Computed values

Calculations on Si₂Cl in R-3m, no. 166 with LDA yield a volume of the unit cell (hexagonal axes) of 401.7 Å³, a number of formula units Z of 6 and a volume per atom of 22.32 Å³.
With PBEsol, we obtain for MnPdN2 in I-42d a volume of the unit cell (16 atoms) of 173.7 Å³.
Calculations on SrSi₂ (strontium disilicide) in P-3m1, no. 164 with r²SCAN yield a volume of the unit cell (3 atoms) of 70.35 Å³ and a volume per atom of 23.45 Å³.
With r2SCAN+rVV10, we obtain for H₂O₂ (hydrogen peroxide) in P4₁2₁2, no. 92 a volume of the unit cell (16 atoms) of 116.3 Å³ and a volume per atom of 7.270 Å³.
Calculations on FeAg₂O₄ in Fd-3m, no. 227 with r²SCAN yield a volume of the unit cell of 703.4 Å³, a number of formula units Z of 8 and a volume per atom of 12.56 Å³.
Calculations on SrPdIn3Ga in Cm with PET-OMat-S (machine-learned potential) yield a volume of the unit cell of 581.8 Å³, a number of formula units Z of 4 and a volume per atom of 24.24 Å³.
Calculations on MoWGeSi₃ in P4mm, no. 99 with PBEsol yield a volume of the unit cell of 82.29 Å³ and a number of formula units Z of 1.
With PBEsol, we obtain for zinc-blende SiGe in F-43m a volume of the unit cell of 170.0 Å³ and a number of formula units Z of 4.